Simulation summary

crystal & space group & case & method & remark & result \\
\hline
orthorhombic Sc₇GaN₈ & Cmmm, no. 65 & - & PET-OMat-S (machine-learned potential) & without LO-TO splitting & maximum zone-center phonon frequency (no LO-TO splitting) 627 cm⁻¹ \\
orthorhombic Sc₂CO & Pmmn, no. 59 & - & DFT (r2SCAN) & - & imaginary part of the dielectric constant due to interband transitions at 3 eV 6.3; imaginary part of the dielectric constant due to interband transitions at 5 eV 7.0 \\
tetragonal Ta₉VO₂₅ & I-4, no. 82 & substitutional chlorine impurity at the oxygen site (Cl_O), site 8g at 0.06 0.43 0.49 & r²SCAN with HSE06 band edges & - & zero-phonon transition energy for hole capture by the q = 0 defect 2.94 eV; relaxation energy for hole capture in charge state 0 1.06 eV; mean phonon energy ħω for hole capture at q = 0 82 meV; lower bound to the Huang-Rhys S factor for hole capture at a centre in charge state 0 13.0; classical activation energy for non-radiative capture of a hole by the defect with charge 0 0.83 eV; emission peak energy for radiative hole capture in charge state 0 1.88 eV \\
hexagonal Ni₃Al₂Bi & P-6m2, no. 187 & - & hybrid DFT (HSE06) & - & calculated VBM–CBM gap 0.00 eV \\
melt-quenched amorphous Hf₃₃.₃₃O₆₆.₆₇ & - & platinum interstitial (Ptᵢ), mean over sites & hybrid DFT (HSE06) & this method missed its lab check; a learned potential made the glass; only 1 of 6 sites gave a value & vertical CTL (0 → -1) vs. VBM 5.60 eV; vertical defect level below E_c, charge state 0 to -1 -0.17 eV \\
monoclinic TaTcS₄ & Pm, no. 6 & - & r²SCAN+rVV10 & - & electron band mass 3.30 m_0 \\
rhombohedral AgCu(SO₄)₂ & R-3, no. 148 & - & r²SCAN shifted to the HSE06 gap & - & ordinary refractive index at 589 nm 2.06; refractive index n in the crystallographic c direction at λ = 589 nm 1.65 \\
C24H12B2N4O4 & P-1 & - & r²SCAN+rVV10 shifted to the HSE06 gap & - & calculated absorption threshold measured from the band-gap energy 0.05 eV; optical absorption edge at 10 μm⁻¹ (direct transitions only) 2.00 eV; photovoltaic efficiency limit of a 0.5 μm film from direct optical transitions 24.5 % \\